Simulation summary

* Ir1 K3 O5 (space group Immm): r²SCAN (remark: the magnetic order is undecided) total spin moment per formula unit 2.00 μB
* BaCuBi (space group P63/mmc): r²SCAN+rVV10 total spin moment per formula unit 0.00 μB